Computed values

| formula | method | remark | result |
|---|---|---|---|
| ScOBr on GeSe | r²SCAN+rVV10 with HSE06 band edges | this method failed a lab check: barrier for holes | valence band offset ΔE_v (positive if lower in ScOBr) 3.13 eV |
| WSeTe on MgAl2Se4 | r²SCAN+rVV10 with HSE06 band edges | this method failed a lab check: barrier for holes | valence band offset ΔE_v (positive if lower in WSeTe) -0.708 eV |
| antimonene/InSe heterobilayer | r²SCAN+rVV10 with HSE06 band edges | this method failed a lab check: barrier for holes | valence band offset ΔE_v (positive if lower in antimonene) -1.495 eV |
| CdCl₂/HfSe₂ heterobilayer | r²SCAN+rVV10 with HSE06 band edges | this method failed a lab check: barrier for holes | valence band offset ΔE_v (positive if lower in CdCl₂) 3.03 eV |
| CH on InSe | r²SCAN+rVV10 with HSE06 band edges | this method failed a lab check: barrier for holes | valence band offset ΔE_v (positive if lower in CH) -1.07 eV |
| HfSe₂/W₀.₇₅Mo₀.₂₅S₂ heterobilayer | r²SCAN+rVV10 with HSE06 band edges | this method failed a lab check: barrier for holes | valence band offset ΔE_v (positive if lower in HfSe₂) -0.0947 eV |
| W₀.₇₅Mo₀.₂₅S₂/WTeSe heterobilayer | r²SCAN+rVV10 with HSE06 band edges | this method failed a lab check: barrier for holes | valence band offset ΔE_v (positive if lower in W0.75Mo0.25S2) 0.568 eV |
| CH on ZrSeS | r²SCAN+rVV10 with HSE06 band edges | unreliable, as it has next to no gap; this method failed a lab check: barrier for holes | valence band offset ΔE_v (positive if lower in CH) -0.561 eV |
| HfNI/W₀.₂₅Mo₀.₇₅S₂ heterobilayer | r²SCAN+rVV10 with HSE06 band edges | this method failed a lab check: barrier for holes | valence band offset ΔE_v (positive if lower in HfNI) -0.902 eV |
| ZrSe₂/WTeS heterobilayer | r²SCAN+rVV10 with HSE06 band edges | this method failed a lab check: barrier for holes | valence band offset ΔE_v (positive if lower in ZrSe₂) -0.060 eV |